Simulation summary

[PBE+D3(BJ)] Ni3TeP3Cl3 (R3), sheet, 2 layers: cleaving energy = 0.54 J m⁻²
[PBEsol] intermetallic Ag2Cd (No. 166): out-of-plane (c-axis) ρλ product = 9.647 10⁻¹⁶ Ω m²